Calculated properties

r2SCAN meta-GGA run on YAgSe₂ (P2/m) finished: lowest Γ-point phonon frequency excluding acoustic modes (imaginary reported as negative) = 48.13 1/cm, average lattice thermal conductivity at 300 K = 0.729 W/mK, isotopically pure lattice thermal conductivity κ_pure at 300 K, averaged over x, y and z = 0.731 W/mK
DFT (PBEsol) run on tetragonal barium tungstate, -2% biaxial strain in the (001) plane finished: lowest Γ-point phonon frequency excluding acoustic modes (imaginary reported as negative) = 54.47 1/cm, orientationally averaged electronic relative permittivity ε_r,∞ = 3.582, mean long-wavelength refractive index = 1.893, refractive index difference n_e − n_o = 0.004 [lab value: unstrained BaWO4 (tetragonal, I41/a): refractive index = 1.84 (at 1064 nm)]
PET-OMat-S (machine-learned potential) run on ZrTaAs₂ (P6̄m2) finished: lowest Γ-point phonon frequency excluding acoustic modes (imaginary reported as negative) = 77.17 1/cm
DFT (PBEsol) run on Nb₄AuAlC₂ (P6̄m2) finished: lowest Γ-point phonon frequency excluding acoustic modes (imaginary reported as negative) = 72.79 1/cm, phonon-induced electrical resistivity parallel to the basal plane at 300 K = 17.63 μΩ-cm, phonon contribution to the c-axis resistivity at 300 K = 78.16 μΩ-cm, EPC constant λ = 0.300, electron MFP at 300 K = 7.788 nm
DFT (PBEsol) run on HfTeCl₂ (R3m) finished: lowest Γ-point phonon frequency excluding acoustic modes (imaginary reported as negative) = 101.1 1/cm, orientationally averaged electronic relative permittivity ε_r,∞ = 12.20, mean long-wavelength refractive index = 3.493
DFT (PBEsol) run on TaTi₂SiC₄ (P3m1) finished: lowest Γ-point phonon frequency excluding acoustic modes (imaginary reported as negative) = 74.86 1/cm
DFT (PBEsol) run on PtAuAl₂ (Fm3̄m) finished: lowest Γ-point phonon frequency excluding acoustic modes (imaginary reported as negative) = 69.69 1/cm
HSE06 hybrid DFT run on Ta₂Ni₂Sn (Cmmm), on the lattice of Zr2Ni2Sn finished: lowest Γ-point phonon frequency excluding acoustic modes (imaginary reported as negative) = -51.79 1/cm